Calculated properties

Crystal; Space group; Theory; Electrons per atom (filled shells, Co 3d); Band centre from the Fermi level (filled shells, Co 3d) [eV]; Electrons per atom (filled shells, Si 3p); Band centre from the Fermi level (filled shells, Si 3p) [eV]
Co4Si; P-1; DFT (r2SCAN); 7.8; -2.72; 3.2; -5.10